DFT results

* ordered Mg0.2Cd0.8Te (space group I-4m2): r²SCAN and r²SCAN+rVV10 refractive indices for light polarised (across c) 2.622, refractive indices for light polarised (along c) 2.602